First-principles data

TaWCo3Al3 in Pmm2 by v2-sregTM -> net moment 0.34 μB/atom
orthorhombic Li₂NH in Pnma by r2SCAN -> hole mass (along b) 0.70 m_e, hole mass (along c) 5.4 m_e, hole mass (along a) 7.1 m_e
KPb4Se5 in C2/m by r2SCAN+rVV10 -> volume 29.0 Å³/atom
monoclinic PtAu₂Sn₂Bi₂ in C2/m by r2SCAN -> absorption of a small sphere in water (400 to 700 nm) 10 μm²/μm³, absorption of a small sphere in water (700 to 1350 nm) 2.3 μm²/μm³
tetragonal LiCuInAlS₄ in I4̄ by HSE06 -> volume 20.5 Å³/atom
L12 NbRu₃ in Pm3̄m, evaluated at temperature T = 300 K by r2SCAN -> median free path (heat carriers) 27 nm, median speed (heat carriers) 2.4 km/s, median lifetime (heat carriers) 13 ps
Cr4Zr3NbF24 in Pm by r2SCAN+U -> field gradient Vzz (Nb) 11.2 ×10²¹ V/m², field gradient's asymmetry (Nb) 0.32, quadrupole coupling size (Nb) 86.8 MHz, highest NQR line (Nb) 14.3 MHz
orthorhombic K₃TaS₄ in Pnma by r2SCAN+rVV10 -> energy above hull 0.0 meV/atom, cohesive energy 4.41 eV/atom, density 3.09 g/cm³, formation energy with spin-orbit coupling -1.480 eV/atom